At the SevenNet-0 (machine-learned potential) level, Bi2O2Te [I4/mmm, No. 139] shows a volume of the unit cell of 207.6 Å³, a number of formula units Z of 2 and a volume per atom of 20.76 Å³.
According to DFT-r2SCAN, CdHg2Zn2Te5 [I-4m2, No. 119] has a unit cell volume of 650.8 Å³ and a number of formula units Z of 2.
According to DFT-PBE, Ni6Fe3Se4S4 [R3m, No. 160] has a cell volume V (hexagonal axes, 51 atoms) of 780.8 Å³.
At the GFN1-xTB (tight binding) level, Sn7Si5 [Cm, No. 8] shows a cell volume V of 674.5 Å³, a number of formula units Z of 2 and a volume per atom of 28.10 Å³.
According to OFR2, Ba2CuH6 [I4/mmm, No. 139] has a cell volume V (Z = 2) of 231.1 Å³.
At the DFT (LDA) level, rutile RuO2 shows a unit cell volume of 60.49 Å³ and a number of formula units Z of 2.
At the SevenNet-0 (machine-learned potential) level, Sr2HfTiO6 [P4mm, No. 99] shows a cell volume (10 atoms) of 133.1 Å³ and a volume per atom of 13.31 Å³.
According to DFT-r2SCAN, Y4PtTeS2 [P2/m] has a volume of the conventional unit cell of 193.2 Å³, a number of atoms in the cell of 8 and a volume per atom of 24.15 Å³.
According to DFT-r2SCAN, CrFePt14 [P4/mmm] has a unit cell volume of 240.2 Å³, a number of formula units Z of 1 and a volume per atom of 15.01 Å³.
According to DFT-r2SCAN, InYSe2 [C2/c, No. 15] has a unit cell volume of 420.4 Å³ and a number of formula units Z of 4.
At the DFT-PBEsol level, ScGaAl2N4 [Cm, No. 8] shows a conventional cell volume of 185.7 Å³ and a number of formula units Z of 2.
At the PET-OMat-S (machine-learned potential) level, SrLa2Se3 [P-3m1, No. 164] shows a conventional cell volume (Z = 1) of 175.8 Å³.
At the DFT-PBEsol level, BaNaBiTe3 [P21/m, No. 11] shows a cell volume V (12 atoms) of 402.7 Å³ and a volume per atom of 33.56 Å³.
At the DFT-r2SCAN level, InAlSb2 [P3m1, No. 156] shows a unit cell volume of 129.0 Å³ and a number of formula units Z of 1.
According to B3LYP, yellow-phase CsSnI3 [Pnma, No. 62] has a unit cell volume (Z = 4) of 1017 Å³.
At the MACE-MPA-0 (machine-learned potential) level, Cd3Zn3SeOTe4 [Cm] shows a unit cell volume (Z = 2) of 686.3 Å³.
According to DFT-PBE, zinc-blende MgO has a volume of the conventional unit cell of 98.24 Å³ and a number of atoms in the cell of 8.
At the DFT-r2SCAN level, Zr16Co2As17 [P-3m1, No. 164] shows a unit cell volume (Z = 1) of 691.2 Å³ and a volume per atom of 19.75 Å³.
According to DFT-PBEsol, InAlS2 [C2/c, No. 15] has a unit cell volume of 371.5 Å³, a number of atoms in the cell of 16 and a volume per atom of 23.22 Å³.
According to r²SCAN+rVV10, Mg3SnP2Se2 [Pmc21] has a conventional cell volume of 406.1 Å³, a number of atoms in the cell of 16 and a volume per atom of 25.38 Å³.
According to DFT-r2SCAN, Mg9Ir2Te59O130 [P1, No. 1] has a conventional cell volume (Z = 1) of 2868 Å³.
At the DFT-PBEsol level, Bi2MnFeO6 [R3, No. 146] shows a volume of the conventional unit cell (hexagonal axes, 30 atoms) of 350.4 Å³.
According to DFT-PBEsol, hexagonal TiB2 has a unit cell volume of 25.11 Å³ and a number of formula units Z of 1.
At the PET-OMAD-S (machine-learned potential) level, HfAu4Zn3 [P4/mmm, No. 123] shows a volume of the conventional unit cell of 130.7 Å³, a number of formula units Z of 1 and a volume per atom of 16.33 Å³.